Calculated properties

compound  space group  case  theory  net magnetic moment of the defect with charge +1 [μB]
hexagonal La2O3  P-3m1  Ge on La's site next to Y on La's site  DFT-HSE06  0